| Compound | Space group | Theory | Unit-cell volume (Z = 1) [Å³] | Volume per atom [Å³] |
|---|---|---|---|---|
| Na2PbCl6 | No. 149 | DFT-r2SCAN | 245.8 | 27.31 |